Simulation summary

1. TaWCo6 [Pmm2]: EAM (force field) conventional cell volume (Z = 1) 97.48 Å³
2. CaPdIn2 [Cmcm]: DFT (r2SCAN) unit-cell volume (16 atoms) 363.7 Å³, volume per atom 22.73 Å³
3. delafossite copper gallium oxide: DFT (r2SCAN) unit cell volume (hexagonal axes) 130.6 Å³, number of atoms in the cell 12
4. Cd4SSe3 [R3m]: PW91 cell volume (hexagonal axes, 24 atoms) 692.4 Å³